Calculations on TlCuBr₄ (space group P4/m) with r²SCAN yield a net moment of 0.00 μB per atom.
With r²SCAN+rVV10, we obtain for scheelite-type BaWO₄ a density of 6.45 g/cm³, an energy above competing phases of -67 meV/atom and a cohesive energy of 6.57 eV/atom. As measured, it has a density of 6.4 g/cm³ (tetragonal).